| crystal | space group | theory | result |
|---|---|---|---|
| hexagonal PdTe | - | r2SCAN+rVV10 | conventional cell volume (Z = 2) 85.72 Å³ |
| α′-AlH3 | - | DFT (r2SCAN) | conventional cell volume 468.0 Å³; number of formula units Z 12 |
| RbCo2RhCl8 | R-3, #148 | r2SCAN+U+rVV10 | conventional cell volume (hexagonal axes) 855.0 Å³; number of atoms in the cell 36; volume per atom 23.75 Å³ |
| Ca2Mg5Si8O22F2 | C2/m | DFT (r2SCAN) | conventional cell volume 900.9 Å³; number of atoms in the cell 78 |